Cu4HfTe4 (I-42m) was studied in r²SCAN+rVV10, where its total moment μ_tot equals 0.00 μB per formula unit. CoFe3B2 (Fmm2, No. 42) was studied in HSEsol, where its total spin moment equals 9.63 μB/formula unit. Fe2NiB2 (P4/mbm) was studied in BLYP, where its magnetic moment per formula unit equals 3.49 μB. Within DFT (PBEsol), ReHf2 (I4/mmm, No. 139) is found to have a total moment μ_tot of 0.00 μB per formula unit. TaSnO4 (C2/c, No. 15) was studied in DFT (r2SCAN), where its net moment m per formula unit equals 0.00 μ_B. Within DFT (r2SCAN), bromargyrite (AgBr) is found to have a magnetic moment of 0.00 μB per formula unit. ScMnPd2 (P4/mmm) was studied in DFT (r2SCAN), where its total magnetic moment equals 0.00 μB per formula unit. Within DFT (r2SCAN), CrSn2 (P6222) (remark: not the ground state) is found to have a total spin moment of 3.84 μB/formula unit. Within DFT (r2SCAN), Cu2Ca (P6/mmm, No. 191) is found to have a total moment μ_tot of 0.00 μB per formula unit. Li4Na2Br3Cl3 (P1, No. 1) was studied in DFT (r2SCAN), where its total spin moment equals 0.00 μB/formula unit. TiB3O6 (P6_3cm, No. 185) was studied in DFT (r2SCAN), where its magnetic moment per formula unit equals 0.00 μB. Within r²SCAN+U, GaSc3O6 (Ia-3, No. 206) is found to have a net moment m per formula unit of 0.00 μ_B.